Simulation summary

With r²SCAN, we obtain for CuB₂S₄O₁₆ [P1̄] (for T = 300 K) an isochoric heat capacity of 2.01 MJ/(m³ K).
Calculations on Hf₂ZrNi₄P₄ [I4̄2m] with GGA-PBEsol yield a volume of 14.5 Å³ per atom.
With PBEsol+DMFT, we obtain for LiNbO2 [P63/mmc] (+2% biaxial strain in the (10-10) plane, other dimensions held) a largest lasting moment of a d shell in the paramagnet of 0.046 μB and a largest instantaneous moment of a d shell of 1.513 μB.
With r2SCAN+rVV10, we obtain for ZnC₂H₆ [P2₁/c] a bulk over shear modulus of 2.07, a longitudinal sound speed of 3.04 km/s, a transverse sound speed of 1.65 km/s, a mean sound speed of 1.84 km/s, a Debye temperature of 262 K and a minimum lattice thermal conductivity of 0.80 W/(m K).